Simulation summary

SrZnInCdGa (space group C2)
functional: r²SCAN+rVV10+SOC
electronic density of states near the Fermi level (within about 0.4 eV): 0.388 states/eV per atom
energy of mixing ΔE_mix (reference states: SrZnInGa2 and SrZnInCd2, both in space group Imm2): 36.07 meV atom⁻¹

HfCrNi6 (space group Pmm2), on the lattice of TaCrNi6
functional: HSE06
electronic density of states near the Fermi level (within about 0.4 eV): 0.304 states/eV per atom
spin polarization P close to the Fermi level: -7.35 %
maximum site-projected spin moment: 3.211 μ_B

Ni2C (space group I4/mcm)
functional: r2SCAN
electronic density of states near the Fermi level (within about 0.4 eV): 0.488 states/eV per atom

Sr8MgIn2 (space group Immm)
functional: r²SCAN+D3(BJ)
electronic density of states near the Fermi level (within about 0.4 eV): 0.783 states/eV per atom